DFT results

| crystal | symmetry | method | remark | result |
|---|---|---|---|---|
| NaPbVO5 | C2/c | r2SCAN | - | splitting of the top two valence bands 0.12 eV |
| Fe3Pt2Ni5 | #156 | EAM (force field) | without LO-TO splitting | top zone-centre optical mode 298 1/cm |
| CuAl5 | #10 | PET-OMat-S (machine-learned potential) | - | minimum optical phonon frequency ω_min at the Γ point (imaginary modes negative) 85.51 1/cm |
| K2HgPdF6 | #14 | r2SCAN | - | ΔE_hull 23 meV per atom; cohesive energy 3.29 eV atom⁻¹; density 4.76 g/cc; ΔH_f (incl. SOC) -2.132 eV atom⁻¹ |